{"compound": "ordered AlAs0.2P0.8", "space_group": "Cmc21, #36", "system": "(010) slab", "method": "r2SCAN+rVV10", "surface energy [J/m²]": 1.01}
{"compound": "In6P2As3Sb", "space_group": "P2/m, #10", "system": "(110) slab, 10.3 Å film", "method": "DFT (LDA)", "remark": "doubtful: it includes the strain energy of another functional's geometry", "surface energy [J/m²]": 0.68}
{"compound": "Ta3Sb", "space_group": "Pm-3n", "system": "(110) surface", "method": "DFT-r2SCAN", "surface energy [J/m²]": 2.08}
{"compound": "Ti4TaN4", "space_group": "I4/m, #87", "system": "(310) slab", "method": "DFT-r2SCAN", "surface energy [J/m²]": 1.79}
{"compound": "Sc8C2N3", "space_group": "C2/m, #12", "system": "(001) slab, terminated by a half-occupied layer of N, with 3 Sc beneath", "method": "DFT-r2SCAN", "surface energy [J/m²]": 1.79}
{"compound": "Tb6InSi2", "space_group": "Immm, #71", "system": "(211) slab", "method": "DFT-r2SCAN", "surface energy [J/m²]": 1.22}
{"compound": "AlSb(BO3)2", "space_group": "C2, #5", "system": "(111) slab", "method": "r2SCAN+rVV10", "surface energy [J/m²]": 1.05}
{"compound": "Ru3Ir5", "space_group": "I-4m2, #119", "system": "(110) slab", "method": "DFT-r2SCAN", "surface energy [J/m²]": 3.18}